Calculated properties

Y2RuZnC (space group P4/mmm) was studied in r2SCAN, where its E_hull equals 0.0 meV per atom, its E_coh per atom equals 5.20 eV/atom, its density of states at the Fermi level equals 0.23 per eV per atom, its unrenormalized Sommerfeld coefficient γ_0 equals 2.75 mJ/(mol K²) and its ρ equals 6.24 g/cm³.
Ac4AuI5 (space group C2/m) was studied in r2SCAN+rVV10, where its E_hull equals 24 meV per atom, its E_coh per atom equals 4.04 eV/atom, its density of states at the Fermi level equals 0.38 per eV per atom, its unrenormalized Sommerfeld coefficient γ_0 equals 8.9 mJ/(mol K²), its ρ equals 6.82 g/cm³ and its formation energy with SOC equals -1.395 eV/atom.
Within r2SCAN, intermetallic YPdAl2 (space group Cmcm) is found to have an E_hull of 0.0 meV per atom, an E_coh per atom of 4.69 eV/atom, a density of states at the Fermi level of 0.41 per eV per atom, an unrenormalized Sommerfeld coefficient γ_0 of 3.88 mJ/(mol K²) and a ρ of 5.44 g/cm³.
intermetallic Hf2Pd3Cu2 (space group C2/m) was studied in r2SCAN, where its E_hull equals 54 meV per atom, its E_coh per atom equals 5.25 eV/atom, its density of states at the Fermi level equals 0.36 per eV per atom, its unrenormalized Sommerfeld coefficient γ_0 equals 5.88 mJ/(mol K²), its ρ equals 12.31 g/cm³ and its formation energy with SOC equals -0.563 eV/atom.
Within r2SCAN, P2SbSc4 (space group Cmcm) is found to have an E_hull of 24 meV per atom, an E_coh per atom of 4.98 eV/atom, a density of states at the Fermi level of 0.61 per eV per atom, an unrenormalized Sommerfeld coefficient γ_0 of 10.08 mJ/(mol K²), a ρ of 4.03 g/cm³ and a formation energy with SOC of -1.346 eV/atom.
Ti2VB2 (titanium vanadium boride) (space group Immm) was studied in r2SCAN, where its E_hull equals 99 meV per atom, its E_coh per atom equals 5.93 eV/atom, its density of states at the Fermi level equals 0.58 per eV per atom, its unrenormalized Sommerfeld coefficient γ_0 equals 6.80 mJ/(mol K²) and its ρ equals 4.96 g/cm³.
Within r2SCAN, Ta3Mo7 (space group C2/m) is found to have an E_hull of 21 meV per atom, an E_coh per atom of 6.47 eV/atom, a density of states at the Fermi level of 0.46 per eV per atom, an unrenormalized Sommerfeld coefficient γ_0 of 10.9 mJ/(mol K²), a ρ of 12.42 g/cm³ and a formation energy with SOC of -0.148 eV/atom.
Within r2SCAN, V5S8 (vanadium sulfide) (space group P-1) is found to have an E_hull of 26 meV per atom, an E_coh per atom of 4.79 eV/atom, a density of states at the Fermi level of 0.28 per eV per atom, an unrenormalized Sommerfeld coefficient γ_0 of 8.7 mJ/(mol K²) and a ρ of 3.75 g/cm³. Experimentally, V5S8 (C2/m) has a density of 3.9 g/cm³ (single crystal, F2/m setting, measured density).
Within r2SCAN, Pr2Rh3Si (space group R-3m) is found to have an E_hull of 58 meV per atom, a density of states at the Fermi level of 0.50 per eV per atom, an unrenormalized Sommerfeld coefficient γ_0 of 7.08 mJ/(mol K²) and a ρ of 9.33 g/cm³.
Within r2SCAN, intermetallic CoRh2Pt (space group I-4m2) is found to have an E_hull of 29 meV per atom, an E_coh per atom of 5.36 eV/atom, a density of states at the Fermi level of 0.99 per eV per atom, an unrenormalized Sommerfeld coefficient γ_0 of 9.36 mJ/(mol K²), a ρ of 14 g/cm³ and a formation energy with SOC of -0.041 eV/atom.
Within r2SCAN, C2Cr6N (space group P-31m) is found to have an E_hull of 76 meV per atom, an E_coh per atom of 4.67 eV/atom, a density of states at the Fermi level of 0.54 per eV per atom, an unrenormalized Sommerfeld coefficient γ_0 of 11.34 mJ/(mol K²) and a ρ of 6.29 g/cm³.
V3Ga2C (vanadium gallium carbide) (space group P4132) was studied in r2SCAN, where its E_hull equals 27 meV per atom, its E_coh per atom equals 5.02 eV/atom, its density of states at the Fermi level equals 0.46 per eV per atom, its unrenormalized Sommerfeld coefficient γ_0 equals 6.54 mJ/(mol K²) and its ρ equals 7.02 g/cm³.